Q: What does HSEsol give for rhombohedral PbB2HfO6 (space group R-3, #148)?
A: The electron band mass is 0.69 m₀.

Q: What does r²SCAN+SOC give for valence-band holes in trigonal ZnCaO2 (space group P3121, #152) (remark: The holes are so heavy that they may hop rather than move in bands, which the calculation assumes)?
A: The thermoelectric power (TEP) at 300 K with doping of 1e+18 per cubic centimetre is 782 uV/K, the thermoelectric power (TEP) at 300 K with doping of 1e+19 per cubic centimetre is 584 uV/K, the thermoelectric power (TEP) at 300 K with doping of 1e+20 per cubic centimetre is 388 uV/K and the thermoelectric power (TEP) at 300 K with doping of 1e+21 per cubic centimetre is 202 uV/K.

Task: estimate the r²SCAN+rVV10 result for orthorhombic C2H6N2O (space group P212121, #19).
Answer: d_NN(H–O) 1.00 angstrom, d_NN(H–N) 1.01 angstrom, d_NN(C–H) 1.09 angstrom and d_NN(C–N) 1.30 angstrom

Task: estimate the r2SCAN meta-GGA result for cubic Ru3HfB (space group Pm-3m, #221).
Answer: shear modulus 157 GPa, Young's modulus of elasticity 392 GPa, ν 0.25, ρ_calc 11.9 g/cc, bulk modulus under hydrostatic loading 260 GPa and elastic anisotropy (universal index) 0.13

Q: What does r2SCAN meta-GGA give for hexagonal InCoLa3 (space group P63/mmc, #194)?
A: The La 5d partial density of states at the Fermi level per eV per La atom is 0.76, the La 4f partial density of states at the Fermi level per eV per La atom is 0.10, the Co 3d partial density of states at the Fermi level per eV per Co atom is 0.18, the In 5s partial density of states at the Fermi level per eV per In atom is 0.043 and the In 5p partial density of states at the Fermi level per eV per In atom is 0.34.

Task: estimate the HSE06 hybrid DFT result for I on Se's site in InGeSe (space group R-3m).
Answer: (+/0) charge transition level above the VBM 0.74 eV and (+/0) charge transition level below the CBM 0.01 eV

Q: What does r²SCAN+rVV10 give for orthorhombic La3AsTe2 (space group Immm, #71)?
A: The mean energy of the filled arsenic 4p states measured from the Fermi level is -2.70 eV, the occupation n_5s per Te atom is 1.6, the mean energy of the filled tellurium 5s states measured from the Fermi level is -12.13 eV, the occupation n_5p per Te atom is 4.4 and the mean energy of the filled tellurium 5p states measured from the Fermi level is -3.88 eV.

Q: What does r²SCAN+rVV10 give for trigonal Pt2SeO5 (space group P3m1, #156)?
A: The ΔE_f is -0.45 eV atom⁻¹.

Q: What does r2SCAN meta-GGA give for tetragonal Ga3IrCo2 (space group P4/mmm, #123)?
A: The absorptive part of the interband relative permittivity at 3 eV is 11 and the absorptive part of the interband relative permittivity at 5 eV is 8.6.

Q: What does r²SCAN+rVV10 with HSE06 band edges give for the CuAlSe2 (103) [I-42d]/CuInSe2 (103) [I-42d] heterojunction (remark: not checked against measurements)?
A: The valence-band offset (CuAlSe2 minus CuInSe2) is -0.29 eV and the conduction-band offset (CuAlSe2 minus CuInSe2) is 1.28 eV.

Task: estimate the HSE06 hybrid DFT result for a (011) slab of orthorhombic SmCsSiS4 (space group P212121, #19) (outermost layer a half layer of S, subsurface a half layer of Sm, S, Si, a half layer of S and S, from the bulk band edges) (remark: 4f levels left out).
Answer: surface EA 2.60 eV

Task: estimate the r2SCAN meta-GGA result for SrCuIn5 (space group P4/mmm).
Answer: shear modulus 16.0 GPa, Young's modulus of elasticity 43.0 GPa, ν 0.35, ρ_calc 6.91 g/cc, bulk modulus under hydrostatic loading 46.9 GPa and elastic anisotropy (universal index) 1.5

Q: What does r2SCAN meta-GGA give for BeP2N4 (space group R-3)?
A: The shear modulus is 149 GPa, the Young's modulus of elasticity is 370 GPa, the ν is 0.24, the ρ_calc is 3.25 g/cc, the bulk modulus under hydrostatic loading is 238 GPa and the elastic anisotropy (universal index) is 0.26.

Task: estimate the r2SCAN meta-GGA result for hexagonal Sn5Sb (space group P6/mmm, #191).
Answer: occupation n_5s per Sn atom 1.6, mean energy of the filled tin 5s states measured from the Fermi level -6.87 eV, occupation n_5p per Sn atom 2.4, mean energy of the filled tin 5p states measured from the Fermi level -3.28 eV, occupation n_5s per Sb atom 1.7 and mean energy of the filled antimony 5s states measured from the Fermi level -9.13 eV

Q: What does r²SCAN+SOC give for conduction electrons in cubic InCu4Tb (space group F-43m, #216) (remark: The undoped crystal's own electrons and holes change the coefficient by 10 μV/K or more up to 10²⁰ per cm³ at 300 K, up to 10²⁰ at 600 K and up to 10²⁰ at 900 K, and the second set's often at heavier doping and lower temperature too. Those values, of which some even have their sign reversed, hang on the overlap, and on giving electrons and holes the same relaxation time. r2SCAN can close a real gap. In the DFT code and without spin-orbit coupling, HSE06 gives these bands no gap)?
A: The thermoelectric power (TEP) at 300 K with doping of 1e+18 per cubic centimetre is 11 uV/K, the thermoelectric power (TEP) at 300 K with doping of 1e+19 per cubic centimetre is 7 uV/K, the thermoelectric power (TEP) at 300 K with doping of 1e+20 per cubic centimetre is -28 uV/K and the thermoelectric power (TEP) at 300 K with doping of 1e+21 per cubic centimetre is -31 uV/K.

Task: estimate the r²SCAN+U and HSE06 result for triclinic Co2Y5O12 (space group P1, #1).
Answer: frequency ω of the strongest infrared-active mode 580 cm-1, highest infrared intensity among the vibrational modes 1545 km/mol, total IR intensity 18380 km/mol and highest polar LO phonon frequency 721 cm-1

Task: estimate the r2SCAN meta-GGA result for monoclinic Al3EuCaO7 (space group P21, #4).
Answer: local magnetic moment on Eu 5.98 Bohr magnetons

Q: What does r²SCAN+U give for monoclinic FeNa3O3 (space group Cc, #9)?
A: The total magnetic moment per atom is 0.00 μB per atom.

Task: estimate the r2SCAN meta-GGA result for tetragonal Al2InYN4 (space group I-4, #82) (+3% (001) biaxial strain).
Answer: perpendicular strain ε_⊥ along the (001) normal -5.584 %

Task: estimate the r2SCAN meta-GGA result for Ca2Pd2Sn (space group Fdd2).
Answer: shear modulus 23.2 GPa, Young's modulus of elasticity 61.7 GPa, ν 0.33, ρ_calc 5.90 g/cc, bulk modulus under hydrostatic loading 60.2 GPa and elastic anisotropy (universal index) 0.44

Task: estimate the r²SCAN+rVV10 result for tetragonal Tl2TeI2Cl4 (space group I4/m, #87).
Answer: convex hull distance ΔE_hull 8 meV per atom, cohesive energy 2.53 eV atom⁻¹, ρ_calc 5.37 g/cc and spin-orbit-corrected formation energy per atom -0.775 eV atom⁻¹

Q: What does r²SCAN+rVV10 give for Cs2MnSnTe4 (space group Fddd) (at 300 K)?
A: The median MFP of heat-carrying phonons is 5.9 nm, the median heat-carrier speed is 1.0 km s⁻¹ and the median relaxation time of heat-carrying phonons is 5.8 ps.

Task: estimate the HSE06 hybrid DFT result for monoclinic ordered Na0.5Rb0.5BiS2 (space group C2, #5).
Answer: ρ_calc 4.527 g/cc, ⟨d_NN⟩ 2.698 angstrom, lattice constant a 8.769 angstrom, cell parameter along the b axis 9.111 angstrom, lattice constant c 7.142 angstrom and conventional unit-cell parameter β 122.7 °

Task: estimate the r²SCAN+SOC result for orthorhombic Ga6CdZn2W3 (space group Fmmm, #69).
Answer: DOS within ~0.4 eV of E_F 0.129 states/eV per atom